Q: What does r2SCAN give for the cerium silver germanide CeAg2Ge2 [No. 139]?
A: The absorption of a small sphere in water (400 to 700 nm) is 16 μm²/μm³ and the absorption of a small sphere in water (700 to 1350 nm) is 6.1 μm²/μm³.

Task: estimate the r2SCAN result for intermetallic BaLaSn3 [No. 63].
Answer: mean Bader charge (Ba) 1.26 e, mean Bader charge (La) 1.39 e and mean Bader charge (Sn) -0.88 e

Task: estimate the PBEsol result for the (001) surface of YAgSSe [P21] (13.0 Å film).
Answer: surface ionization energy 6.04 eV

Q: What does r2SCAN give for Ba and Zn on each other's sites in BaZnOS [Cmcm] (charge: 0) (remark: ends as another defect, in which an exchanged atom lies far from the site that it was given)?
A: The energy to exchange two nearby atoms is 4.56 eV.

Task: estimate the r²SCAN+rVV10 result for In6S7 (100) (P21/m) on an AlInP2 (100) (P-4m2) [zincblende (110)] substrate.
Answer: work of separation 1.09 J/m², shortest distance across 2.26 Å and interface dipole 0.389 eV

Task: estimate the rSCAN result for CaLaAgSe3 [P21/m] (remark: doubtful: it includes the strain energy of another functional's geometry).
Answer: energy of formation -1.76 eV/atom

Q: What does r2SCAN give for a (0001) slab of silver manganese chromium sulfide AgMn3Cr8S16 [No. 160] (top layer a half-occupied layer of Cr, then Mn, 3 S, S, 3 Cr and S)?
A: The work function is 5.15 eV.

Q: What does r2SCAN give for intermetallic V6CrSn [No. 200]?
A: The volume is 14.1 Å³/atom.